Calculated properties

Within HSE06, alpha-Sr2VO4 (I4/mmm) (remark: other calculations of this phase find no net moment) is found to have a total spin moment of 1.00 μB/formula unit. Within r2SCAN, tetragonal Ba4PuN5 (I4, tetragonal) is found to have a total spin moment of 0.00 μB/formula unit. Within r2SCAN, tetragonal RbFeVO4 (I-4, tetragonal) is found to have a total spin moment of 0.00 μB/formula unit. rhombohedral BaNiS2O8 (R-3, rhombohedral) was studied in MS0 (remark: another spin order may be lower), where its total spin moment equals 2.00 μB/formula unit. Within r2SCAN, monoclinic CoFeS4 (P21/c, monoclinic) is found to have a total spin moment of 1.00 μB/formula unit. rhombohedral Nb5Al2C3 (R-3m, rhombohedral) was studied in r2SCAN, where its total spin moment equals 0.00 μB/formula unit. trigonal Ga2SnTeSe2 (P3m1, trigonal) was studied in r2SCAN+rVV10, where its total spin moment equals 0.00 μB/formula unit. rhombohedral BaLa2Ni (R3m, rhombohedral) was studied in r2SCAN, where its total spin moment equals 0.19 μB/formula unit. Within r2SCAN+rVV10, hexagonal MgZrSe3 (P63/mmc, hexagonal) is found to have a total spin moment of 0.00 μB/formula unit. Within r2SCAN, tetragonal LiLuO2 (I41/amd, tetragonal) is found to have a total spin moment of 0.00 μB/formula unit. zincblende MnN was studied in OFR2, where its total spin moment equals 0.00 μB/formula unit. Within r2SCAN, monoclinic Hg2InGa2AlS8 (C2, monoclinic) is found to have a total spin moment of 0.00 μB/formula unit. tetragonal Sn2GeO6 (P42/mnm, tetragonal) was studied in r2SCAN, where its total spin moment equals 0.00 μB/formula unit. Within r2SCAN, Ba2InO3Cl (P4/nmm) is found to have a total spin moment of 0.00 μB/formula unit. Within PBEsol, monoclinic FePdNi4 (C2/m, monoclinic) is found to have a total spin moment of 5.61 μB/formula unit. cubic USi3 (Pm-3m, cubic) was studied in r2SCAN+D3 (remark: in its own antiferromagnetic order), where its total spin moment equals 0.00 μB/formula unit. hexagonal Fe3Al2Si (P63/mmc, hexagonal) was studied in r2SCAN, where its total spin moment equals 0.00 μB/formula unit. Within PBE, tetragonal Mn6SnGeC2 (P4/mmm, tetragonal) (remark: another spin order may be lower) is found to have a total spin moment of 6.53 μB/formula unit. Within r2SCAN, tetragonal RuO2F2 (P41212, tetragonal) is found to have a total spin moment of 0.00 μB/formula unit. Within r2SCAN, monoclinic Tl3HSe2O8 (C2/m, monoclinic) is found to have a total spin moment of 0.00 μB/formula unit. Within vdW-DF2, monoclinic Hf2VS2Se4 (Cm, monoclinic) (remark: another spin order may be lower) is found to have a total spin moment of 1.11 μB/formula unit. Within r2SCAN, Sr3Ru8O16 (P-1) (remark: the magnetic order is undecided) is found to have a total spin moment of 2.00 μB/formula unit. monoclinic Cr(BF4)F (C2, monoclinic) was studied in r2SCAN+U, where its total spin moment equals 0.00 μB/formula unit. Within r2SCAN, Fe6CuInH2 (Fm-3m) is found to have a total spin moment of 15.17 μB/formula unit. hexagonal BaMg3Ag2 (P6/mmm, hexagonal) was studied in r2SCAN, where its total spin moment equals 0.00 μB/formula unit. tetragonal CsAu2Sb (I41/amd, tetragonal) was studied in r2SCAN, where its total spin moment equals 0.00 μB/formula unit. Within HSE06, orthorhombic La2Co8AlGa (Immm, orthorhombic) (remark: another spin order may be lower) is found to have a total spin moment of 15.26 μB/formula unit. Within r2SCAN, monoclinic Mg2Al2Ti5O15 (C2/m, monoclinic) is found to have a total spin moment of 0.00 μB/formula unit. Within r2SCAN, Ra9Sn4O16(O2) (P4/m) is found to have a total spin moment of 0.00 μB/formula unit. Within r2SCAN+rVV10, V2AlC MAX phase (P63/mmc, hexagonal) is found to have a total spin moment of 0.00 μB/formula unit. Within r2SCAN, TaMn2 (Fd-3m) is found to have a total spin moment of 0.00 μB/formula unit. Within r2SCAN+U, monoclinic Sr2CoPoO6 (P21/c, monoclinic) is found to have a total spin moment of 0.00 μB/formula unit.